| Crystal | Space group | Functional | Ratio of absorption cross-section to particle volume for a small sphere suspended in water at wavelengths of 400 to 700 nm [μm²/μm³] | Ratio of absorption cross-section to particle volume for a small sphere suspended in water at wavelengths of 700 to 1350 nm [μm²/μm³] |
|---|---|---|---|---|
| D019 AlZr3 | - | r2SCAN | 12 | 4.4 |
| Co2NiPa | #123 | r2SCAN | 5.8 | 3.3 |
| InY2Zn | #123 | r2SCAN | 14 | 3.6 |
| In2N2NbTi3 | #156 | r2SCAN | 14 | 5.2 |
| AgMgY | #189 | r2SCAN | 25 | 5.7 |
| Ti2GaSb3 | P-4m2 | r2SCAN | 7.3 | 4.3 |
| Eu2Si | Pnma | r2SCAN | 14 | 5.3 |
| FeNiO6Sr2 | #225 | r²SCAN+U | 20 | 19 |